formula; symmetry; functional; result
Y4Al2P; C2/m; r2SCAN meta-GGA; "elastic constant (C44) 53.0 GPa; elastic constant (C55) 43.8 GPa; elastic constant (C66) 62.3 GPa; elastic constant (C15) -0.6 GPa; elastic constant (C25) 0.2 GPa; elastic constant (C35) 4.9 GPa"
Li4PbMnO6; C2; r²SCAN+U; elastic constant (C46) -29.2 GPa
Ta2S3; P6322; r2SCAN meta-GGA; "elastic constant (C11) 229 GPa; elastic constant (C12) 60.4 GPa; elastic constant (C13) 66.1 GPa; elastic constant (C33) 204 GPa; elastic constant (C44) 83.0 GPa"
In4Sn3O12; P1; r2SCAN meta-GGA; "elastic constant (C24) -4.9 GPa; elastic constant (C25) -10.8 GPa; elastic constant (C26) 31.0 GPa; elastic constant (C34) 24.2 GPa; elastic constant (C35) 0.5 GPa; elastic constant (C36) -21.4 GPa"
Nb5AlSn2; I4/mcm; r2SCAN meta-GGA; "elastic constant (C11) 303 GPa; elastic constant (C12) 105 GPa; elastic constant (C13) 94.4 GPa; elastic constant (C33) 297 GPa; elastic constant (C44) 62.6 GPa; elastic constant (C66) 88.7 GPa"
NiSe2; P-3m1; r²SCAN+rVV10; "elastic constant (C11) 180 GPa; elastic constant (C12) 59.5 GPa; elastic constant (C13) 34.1 GPa; elastic constant (C33) 52.2 GPa; elastic constant (C44) 14.9 GPa; elastic constant (C14) -11.0 GPa"
ZnSeO4; Pnma; r2SCAN meta-GGA; "elastic constant (C11) 170 GPa; elastic constant (C12) 48.2 GPa; elastic constant (C13) 62.7 GPa; elastic constant (C22) 92.8 GPa; elastic constant (C23) 34.2 GPa; elastic constant (C33) 107 GPa"
KGaSe2; C2/c; r²SCAN+rVV10; elastic constant (C46) 0.1 GPa
Li2AlO(BO3); P21/c; r2SCAN meta-GGA; "elastic constant (C11) 93.7 GPa; elastic constant (C12) 66.8 GPa; elastic constant (C13) 66.9 GPa; elastic constant (C22) 159 GPa; elastic constant (C23) 58.5 GPa; elastic constant (C33) 147 GPa"
GdRh5; P6/mmm; r2SCAN meta-GGA; "elastic constant (C11) 291 GPa; elastic constant (C12) 143 GPa; elastic constant (C13) 130 GPa; elastic constant (C33) 385 GPa; elastic constant (C44) 75.6 GPa"
Ca2GaGeN; P21/m; r2SCAN meta-GGA; "elastic constant (C11) 131 GPa; elastic constant (C12) 35.5 GPa; elastic constant (C13) 35.1 GPa; elastic constant (C22) 167 GPa; elastic constant (C23) 19.0 GPa; elastic constant (C33) 97.1 GPa"
C12H24AgI3S6; C2/m; r²SCAN+rVV10; "elastic constant (C11) 32.7 GPa; elastic constant (C12) 7.3 GPa; elastic constant (C13) 5.1 GPa; elastic constant (C22) 16.5 GPa; elastic constant (C23) 7.9 GPa; elastic constant (C33) 21.9 GPa"
TiNb11; Cmmm; r2SCAN meta-GGA; "elastic constant (C44) 10.7 GPa; elastic constant (C55) 11.7 GPa; elastic constant (C66) 53.8 GPa"
rubidium tetraperoxotantalate; I-42m; r2SCAN meta-GGA; "elastic constant (C11) 78.1 GPa; elastic constant (C12) 25.5 GPa; elastic constant (C13) 16.0 GPa; elastic constant (C33) 48.7 GPa; elastic constant (C44) 10.9 GPa; elastic constant (C66) 13.3 GPa"
Ca2Zn3Al; Cm; r2SCAN meta-GGA; "elastic constant (C44) 35.3 GPa; elastic constant (C55) 31.7 GPa; elastic constant (C66) 35.7 GPa; elastic constant (C15) -3.7 GPa; elastic constant (C25) 12.9 GPa; elastic constant (C35) -5.5 GPa"
VP4O12; P2_1; r²SCAN+U; elastic constant (C46) -4.4 GPa